At the r²SCAN level, the Sc-Ir-Zn compound Sc5IrZn4 (space group P4/mmm) shows a Fermi-level DOS projected onto Sc 3d orbitals (per eV per Sc atom) of 0.93, a Fermi-level DOS projected onto Ir 5d orbitals (per eV per Ir atom) of 0.64 and a Fermi-level DOS projected onto Zn 3d orbitals (per eV per Zn atom) of 0.019. According to r2SCAN+rVV10, At3Ba6BiSe2 (space group C2/m) has a Fermi-level DOS projected onto Ba 5d orbitals (per eV per Ba atom) of 0.76, a Fermi-level DOS projected onto Bi 6s orbitals (per eV per Bi atom) of 0.010, a Fermi-level DOS projected onto Bi 6p orbitals (per eV per Bi atom) of 0.057, a Fermi-level DOS projected onto Se 4p orbitals (per eV per Se atom) of 0.026 and a Fermi-level DOS projected onto At 6p orbitals (per eV per At atom) of 0.037. According to r²SCAN, the lanthanum platinum germanide La2Pt3Ge (space group Fmmm) has a Fermi-level DOS projected onto La 5d orbitals (per eV per La atom) of 0.33, a Fermi-level DOS projected onto La 4f orbitals (per eV per La atom) of 0.052, a Fermi-level DOS projected onto Pt 5d orbitals (per eV per Pt atom) of 0.17, a Fermi-level DOS projected onto Ge 4s orbitals (per eV per Ge atom) of 0.016 and a Fermi-level DOS projected onto Ge 4p orbitals (per eV per Ge atom) of 0.56. At the r²SCAN level, the barium copper arsenide BaCu2As2 (space group P4/mmm) shows a Fermi-level DOS projected onto Ba 5d orbitals (per eV per Ba atom) of 0.42, a Fermi-level DOS projected onto Cu 3d orbitals (per eV per Cu atom) of 0.14, a Fermi-level DOS projected onto As 4s orbitals (per eV per As atom) of 0.033 and a Fermi-level DOS projected onto As 4p orbitals (per eV per As atom) of 0.45. According to r²SCAN, the La-Rh-Al compound LaRh2Al5 (space group Immm) has a Fermi-level DOS projected onto La 5d orbitals (per eV per La atom) of 0.53, a Fermi-level DOS projected onto La 4f orbitals (per eV per La atom) of 0.099, a Fermi-level DOS projected onto Rh 4d orbitals (per eV per Rh atom) of 0.40 and a Fermi-level DOS projected onto Al 3p orbitals (per eV per Al atom) of 0.30. According to r²SCAN, the La-Y-Al compound LaY6Al2 (space group C2/m) has a Fermi-level DOS projected onto La 5d orbitals (per eV per La atom) of 0.64, a Fermi-level DOS projected onto La 4f orbitals (per eV per La atom) of 0.054, a Fermi-level DOS projected onto Y 4d orbitals (per eV per Y atom) of 0.48 and a Fermi-level DOS projected onto Al 3p orbitals (per eV per Al atom) of 0.28. At the r2SCAN+rVV10 level, the Ba-Sn-Bi compound Ba2SnBi4 (space group I4/mmm) shows a Fermi-level DOS projected onto Ba 5d orbitals (per eV per Ba atom) of 0.28, a Fermi-level DOS projected onto Sn 5s orbitals (per eV per Sn atom) of 0.046, a Fermi-level DOS projected onto Sn 5p orbitals (per eV per Sn atom) of 0.74, a Fermi-level DOS projected onto Bi 6s orbitals (per eV per Bi atom) of 0.035 and a Fermi-level DOS projected onto Bi 6p orbitals (per eV per Bi atom) of 0.48. At the r²SCAN level, the Ba-Au-In-Sn compound Ba2AuIn3Sn4 (space group P-4m2) shows a Fermi-level DOS projected onto Ba 5d orbitals (per eV per Ba atom) of 0.23, a Fermi-level DOS projected onto Au 5d orbitals (per eV per Au atom) of 0.068, a Fermi-level DOS projected onto In 5s orbitals (per eV per In atom) of 0.079, a Fermi-level DOS projected onto In 5p orbitals (per eV per In atom) of 0.19, a Fermi-level DOS projected onto Sn 5s orbitals (per eV per Sn atom) of 0.059 and a Fermi-level DOS projected onto Sn 5p orbitals (per eV per Sn atom) of 0.34. At the r²SCAN level, Mg8Ga3Ge2 (space group Cmmm) shows a Fermi-level DOS projected onto Ga 4s orbitals (per eV per Ga atom) of 0.078, a Fermi-level DOS projected onto Ga 4p orbitals (per eV per Ga atom) of 0.52, a Fermi-level DOS projected onto Ge 4s orbitals (per eV per Ge atom) of 0.013 and a Fermi-level DOS projected onto Ge 4p orbitals (per eV per Ge atom) of 0.18. According to r²SCAN, the Sc-Zr-Ni compound Sc3ZrNi2 (space group Pmc21) has a Fermi-level DOS projected onto Sc 3d orbitals (per eV per Sc atom) of 0.92, a Fermi-level DOS projected onto Zr 4d orbitals (per eV per Zr atom) of 0.99 and a Fermi-level DOS projected onto Ni 3d orbitals (per eV per Ni atom) of 0.35. At the r²SCAN level, the Ti-Mn compound Ti5Mn24 (space group I-43m) shows a Fermi-level DOS projected onto Ti 3d orbitals (per eV per Ti atom) of 0.73 and a Fermi-level DOS projected onto Mn 3d orbitals (per eV per Mn atom) of 0.51. According to r²SCAN, IrPtB (space group Fdd2) has a Fermi-level DOS projected onto Ir 5d orbitals (per eV per Ir atom) of 0.54, a Fermi-level DOS projected onto Pt 5d orbitals (per eV per Pt atom) of 0.47 and a Fermi-level DOS projected onto B 2p orbitals (per eV per B atom) of 0.081.